MS-PBEl run on monoclinic Ag4Sb (#12) finished: formation enthalpy = 0.00 eV/atom
PET-OMAD-S (machine-learned potential) run on tetragonal Ga2AlP2Bi (#119) finished: formation enthalpy = -0.23 eV/atom
DFT-LDA run on cubic Hf2MoAg (#225) finished: formation enthalpy = -0.09 eV/atom
r²SCAN+rVV10 run on trigonal Sc2CF2 (#164) finished: formation enthalpy = -2.73 eV/atom
PET-MAD-S 1.6 (machine-learned potential) run on rhombohedral BaSrAuGe (#160) finished: formation enthalpy = -0.66 eV/atom
HSE06 hybrid DFT run on IrCo2AgAl4 (C2) (remark: doubtful: it includes the strain energy of another functional's geometry) finished: formation enthalpy = -0.40 eV/atom
r2SCAN meta-GGA run on InF3 (Pnma) finished: formation enthalpy = -2.80 eV/atom; vs experimental value: InF3 (R-3c): formation enthalpy -1189.9 kJ/mol (298 K)
MS-PBEl run on cubic HfPtNiAl (#216) finished: formation enthalpy = -0.89 eV/atom
HSE06 hybrid DFT run on Cs2CaTe2 (Ibam) finished: formation enthalpy = -1.41 eV/atom
r²SCAN+rVV10 run on trigonal Mg11Al2O2(NH)2(CN2)9Cl2 (#164) finished: formation enthalpy = -1.03 eV/atom
vdW-DF2 run on rhombohedral ThOHI (#166) finished: formation enthalpy = -2.37 eV/atom
HSE06 hybrid DFT run on tetragonal Sc2SiSe (#141) finished: formation enthalpy = -1.30 eV/atom
MACE-MPA-0+D3(BJ) (machine-learned potential) run on As2OS2 (Cmc21) finished: formation enthalpy = -0.48 eV/atom
optB86b-vdW run on TiIr (Pmma) (remark: doubtful: it includes the strain energy of another functional's geometry) finished: formation enthalpy = -0.85 eV/atom
r2SCAN meta-GGA run on rhombohedral MgIn2HfO6 (#146) finished: formation enthalpy = -2.60 eV/atom
MACE-MPA-0 (machine-learned potential) run on tetragonal YCoOsGe2 (#119) finished: formation enthalpy = -0.50 eV/atom